1. MoPtRuTa (space group Pmmm, No. 47): r2SCAN ΔE_hull 76 meV/atom, E_coh per atom 6.77 eV atom⁻¹, density of states at the Fermi level 0.68 per eV per atom, γ_bare 6.44 mJ/(mol K²), density ρ 15.52 g/cm³, DFT+SOC formation energy -0.383 eV atom⁻¹
2. Mn2Ni9V (space group P4/mmm, No. 123): r2SCAN ΔE_hull 9 meV/atom, E_coh per atom 4.62 eV atom⁻¹, density of states at the Fermi level 0.53 per eV per atom, γ_bare 15.1 mJ/(mol K²), density ρ 8.59 g/cm³
3. KUAu2Sb2 (space group P-3m1): r²SCAN+rVV10 ΔE_hull 0.0 meV/atom, E_coh per atom 3.93 eV atom⁻¹, density of states at the Fermi level 0.19 per eV per atom, γ_bare 2.70 mJ/(mol K²), density ρ 9.02 g/cm³, DFT+SOC formation energy -0.566 eV atom⁻¹
4. CdO6Pb2Ru (space group P2_1/c, No. 14): r2SCAN ΔE_hull 39 meV/atom, E_coh per atom 4.18 eV atom⁻¹, density of states at the Fermi level 0.17 per eV per atom, γ_bare 4.0 mJ/(mol K²), density ρ 8.95 g/cm³, DFT+SOC formation energy -1.112 eV atom⁻¹
5. CdCu2Nd2 (space group Cmmm, No. 65): r2SCAN CV,m at 50 K 67.0 J/(mol K), CV,m at 100 K 103.5 J/(mol K), CV,m at 200 K 118.5 J/(mol K), CV,m at 298 K 122.0 J/(mol K), CV,m at 600 K 124.0 J/(mol K), CV,m at 1000 K 124.5 J/(mol K)
6. CuGe3La2 (space group P-6m2, No. 187): r2SCAN ΔE_hull 72 meV/atom, E_coh per atom 4.65 eV atom⁻¹, density of states at the Fermi level 0.37 per eV per atom, γ_bare 5.22 mJ/(mol K²), density ρ 6.75 g/cm³
7. HgMn4S8 (space group P-1, No. 2): r²SCAN+rVV10 ΔE_hull 52 meV/atom, E_coh per atom 3.72 eV atom⁻¹, density of states at the Fermi level 0.07 per eV per atom, γ_bare 2.2 mJ/(mol K²), density ρ 4.21 g/cm³, DFT+SOC formation energy -0.709 eV atom⁻¹
8. Pt6ScZr (space group P4/mmm, No. 123): r2SCAN ΔE_hull 0.0 meV/atom, E_coh per atom 6.61 eV atom⁻¹, density of states at the Fermi level 0.40 per eV per atom, γ_bare 7.52 mJ/(mol K²), density ρ 16.95 g/cm³, DFT+SOC formation energy -1.101 eV atom⁻¹
9. In3S4 (space group Fd-3m, No. 227): r2SCAN entropy of lattice vibrations at 50 K 37.1 J/(mol K), entropy of lattice vibrations at 100 K 96.6 J/(mol K), entropy of lattice vibrations at 200 K 191.8 J/(mol K), entropy of lattice vibrations at 298 K 255.5 J/(mol K), entropy of lattice vibrations at 600 K 373.8 J/(mol K), entropy of lattice vibrations at 1000 K 462.0 J/(mol K)
10. AgFe2Ti3 (space group P4/mmm, No. 123): r2SCAN ΔE_hull 51 meV/atom, E_coh per atom 4.50 eV atom⁻¹, density of states at the Fermi level 0.59 per eV per atom, γ_bare 8.28 mJ/(mol K²), density ρ 6.84 g/cm³
11. La2Mg2Ru (space group C2/c): r2SCAN ΔE_hull 64 meV/atom, E_coh per atom 3.69 eV atom⁻¹, density of states at the Fermi level 0.89 per eV per atom, γ_bare 10.45 mJ/(mol K²), density ρ 5.34 g/cm³
12. orthorhombic Br2Pb: r²SCAN+rVV10 CV,m at 50 K 48.0 J/(mol K), CV,m at 100 K 65.7 J/(mol K), CV,m at 200 K 72.3 J/(mol K), CV,m at 298 K 73.8 J/(mol K), CV,m at 600 K 74.4 J/(mol K), CV,m at 1000 K 74.7 J/(mol K); vs measured: heat capacity 80.12 J/(mol K) (298 K)
13. As2PSb (space group Pm, No. 6): r²SCAN+rVV10 ΔE_hull 88 meV/atom, E_coh per atom 3.03 eV atom⁻¹, density of states at the Fermi level 0.10 per eV per atom, γ_bare 0.92 mJ/(mol K²), density ρ 5.27 g/cm³, DFT+SOC formation energy 0.086 eV atom⁻¹
14. trirutile CoO6Sb2: r²SCAN+U CV,m at 50 K 16.2 J/(mol K), CV,m at 100 K 58.5 J/(mol K), CV,m at 200 K 125.1 J/(mol K), CV,m at 298 K 163.8 J/(mol K), CV,m at 600 K 205.2 J/(mol K), CV,m at 1000 K 216.9 J/(mol K)
15. Pd2Pt4Rh3 (space group C2/m, No. 12): r2SCAN ΔE_hull 31 meV/atom, E_coh per atom 5.25 eV atom⁻¹, density of states at the Fermi level 1.15 per eV per atom, γ_bare 24.30 mJ/(mol K²), density ρ 16.23 g/cm³, DFT+SOC formation energy -0.006 eV atom⁻¹
16. O6PbTa2 (space group Pnma, No. 62), element: Pb: r²SCAN, harmonic ratio of the frequencies just above and just below the lowest phonon gap in r2SCAN (1 for a gapless spectrum) 1.04, vibrational zero-point energy at the r²SCAN level 61.9 meV/atom, r2SCAN vibrational entropy at 298 K 210.6 J/(mol K), mean vibration frequency of lead atoms with the r²SCAN meta-GGA 65 1/cm, ⟨F⟩_Pb (r²SCAN) 76 N/m, r2SCAN rms vibrational amplitude of Pb per Cartesian direction at 0 K 0.0382 Å
17. CrSe4TiV (space group Cm, No. 8): r2SCAN CV,m at 50 K 41.3 J/(mol K), CV,m at 100 K 104.3 J/(mol K), CV,m at 200 K 150.5 J/(mol K), CV,m at 298 K 163.1 J/(mol K), CV,m at 600 K 171.5 J/(mol K), CV,m at 1000 K 173.6 J/(mol K)
18. TiRhIrCu (space group Pmmm): r2SCAN ΔE_hull 49 meV/atom, E_coh per atom 5.86 eV atom⁻¹, density of states at the Fermi level 0.81 per eV per atom, γ_bare 7.60 mJ/(mol K²), density ρ 12.44 g/cm³, DFT+SOC formation energy -0.570 eV atom⁻¹
19. V4MoSn (space group P4/mmm): r2SCAN ΔE_hull 90 meV/atom, E_coh per atom 4.65 eV atom⁻¹, density of states at the Fermi level 0.61 per eV per atom, γ_bare 8.58 mJ/(mol K²), density ρ 7.62 g/cm³, DFT+SOC formation energy -0.051 eV atom⁻¹
20. D019 Co3W (space group P6_3/mmc, No. 194), +2.4% biaxial strain in the (0001) plane: PBEsol+DMFT electronic heat capacity coefficient 16.432 mJ/(mol K²)
21. LaAuGe (space group P63/mmc): r2SCAN ΔE_hull 0.0 meV/atom, E_coh per atom 4.72 eV atom⁻¹, density of states at the Fermi level 0.26 per eV per atom, γ_bare 1.86 mJ/(mol K²), density ρ 9.41 g/cm³, DFT+SOC formation energy -0.995 eV atom⁻¹
22. Ag2Cu5Pd5 (space group P-1, No. 2): r2SCAN ΔE_hull 62 meV/atom, E_coh per atom 3.86 eV atom⁻¹, density of states at the Fermi level 0.31 per eV per atom, γ_bare 8.9 mJ/(mol K²), density ρ 10.56 g/cm³
23. CuNiSi2Zr (space group I-4m2, No. 119): PBEsol+DMFT electronic heat capacity coefficient 3.285 mJ/(mol K²)
24. C6Nb2Sc3Ta (space group C2/m, No. 12): PBEsol+DMFT electronic heat capacity coefficient 4.31 mJ/(mol K²)